{"compound": "Ba12AgAu6", "space_group": "Im-3", "method": "DFT (r2SCAN)", "nearest-neighbour Au–Au distance [Å]": 2.96, "first-neighbor distance r(Ba–Au) [Å]": 3.20, "first-neighbor distance r(Ba–Ag) [Å]": 4.20}
{"compound": "Sr₂In₃Bi₂", "space_group": "C2/m, monoclinic", "method": "r2SCAN+rVV10", "nearest-neighbour In–In distance [Å]": 2.89, "first-neighbor distance r(In–Bi) [Å]": 3.06, "first-neighbor distance r(Sr–Bi) [Å]": 3.50}
{"compound": "potassium ozonide (KO₃)", "space_group": "I4/mcm, tetragonal", "method": "DFT (r2SCAN)", "nearest-neighbour O–O distance [Å]": 1.35, "first-neighbor distance r(K–O) [Å]": 2.84}
{"compound": "MgIn₂Sn", "space_group": "P4/mmm, tetragonal", "method": "DFT (r2SCAN)", "nearest-neighbour In–In distance [Å]": 3.17, "first-neighbor distance r(Mg–Sn) [Å]": 3.17}
{"compound": "FeP₂O₇", "space_group": "C2/m, monoclinic", "method": "r2SCAN+U", "first-neighbor distance r(P–O) [Å]": 1.50, "first-neighbor distance r(Fe–O) [Å]": 1.91}
{"compound": "TiTa₂Nb₂", "space_group": "C2/m, monoclinic", "method": "DFT (r2SCAN)", "nearest-neighbour Nb–Nb distance [Å]": 2.79, "first-neighbor distance r(Ta–Nb) [Å]": 2.81, "nearest-neighbour Ti–Ti distance [Å]": 2.85}
{"compound": "C₁₅H₁₂ClFN₂O₅", "space_group": "P-1, triclinic", "method": "r2SCAN+rVV10", "first-neighbor distance r(C–H) [Å]": 1.08, "first-neighbor distance r(C–O) [Å]": 1.22, "first-neighbor distance r(O–N) [Å]": 1.22, "first-neighbor distance r(C–F) [Å]": 1.33, "first-neighbor distance r(C–N) [Å]": 1.35, "nearest-neighbour C–C distance [Å]": 1.37}
{"compound": "Ca₃Ni₂Si₇", "space_group": "Cmmm, orthorhombic", "method": "DFT (r2SCAN)", "first-neighbor distance r(Ni–Si) [Å]": 2.25, "first-neighbor distance r(Ca–Si) [Å]": 2.86}
{"compound": "MnNiIr₂", "space_group": "I4/mmm, tetragonal", "method": "DFT (r2SCAN)", "first-neighbor distance r(Mn–Ir) [Å]": 2.62, "first-neighbor distance r(Ni–Ir) [Å]": 2.62}
{"compound": "CsLaTe₃O₈", "space_group": "P-1, triclinic", "method": "DFT (r2SCAN)", "first-neighbor distance r(Te–O) [Å]": 1.85, "first-neighbor distance r(La–O) [Å]": 2.41, "first-neighbor distance r(Cs–O) [Å]": 3.09}
{"compound": "Pd₁₂InBi₃", "space_group": "P4/mmm, tetragonal", "method": "DFT (r2SCAN)", "first-neighbor distance r(Pd–In) [Å]": 2.83, "nearest-neighbour Pd–Pd distance [Å]": 2.83, "first-neighbor distance r(Pd–Bi) [Å]": 2.86}
{"compound": "CaAu2Ge2", "space_group": "I4/mmm", "method": "DFT (r2SCAN)", "nearest-neighbour Ge–Ge distance [Å]": 2.43, "first-neighbor distance r(Au–Ge) [Å]": 2.61, "first-neighbor distance r(Ca–Ge) [Å]": 3.38}